Simulation summary

full matrix elements in PBEsol, on HSE06's bands gives ReO3-type CaF6Hf a hole mobility μh (full matrix elements) of 0.5 cm2/V·s.